Simulation summary

compound & space group & theory & calculated band gap [eV] \\
\hline
FeAmTeO6 & P-31c & r2SCAN+U & 0.56 \\